First-principles data

La3YO6 (space group P3m1, trigonal)
functional: GGA-PBEsol
unit cell volume: 152.8 Å³
number of formula units Z: 1

3C-SiC (space group F-43m, cubic)
functional: GGA-PBE
volume of the conventional unit cell (8 atoms): 83.90 Å³
volume per atom: 10.49 Å³